Computed values

Compound & Symmetry & System & Theory & Result \\
\hline
trigonal Sn2TaS3Te3 & P3m1 & - & HSE & calculated E_gap 0.00 eV \\
orthorhombic Zr3TaNi2 & Fmm2 & - & r²SCAN & colour parameter L* 83; a* -1; colour coordinate b* 7; metric chroma C*ab 7 \\
monoclinic Ti3VFe4Sb4 & Pm & - & r²SCAN & formation energy from the elements -0.19 eV atom⁻¹ \\
cubic NaLi3HfS4 & P-43m & - & GGA-PBEsol & average ε∞ 3.435; isotropically averaged refractive index n(λ → ∞) 1.853; birefringence n∥ − n⊥ relative to the optic axis 0.000 \\
Ca2ZrTiN4 & P2/m & at 4 GPa & r²SCAN & average volume per atom 12.2 Å³/atom \\
La2CoNiSe6 & R-3 & - & DFT-LDA & average volume per atom 20.3 Å³/atom \\
orthorhombic Ba2PdUS5 & Cmc21 & - & r²SCAN+rVV10 & DOS at EF 0.44 per eV per atom \\
monoclinic ordered Rb1.5K0.5ZnPb & Pm & (001) in-plane biaxial strain of -2.25% & PET-OMAD-S (machine-learned potential) & strain energy 1.545 meV per atom; mean biaxial stress (tension positive) -0.241 GPa \\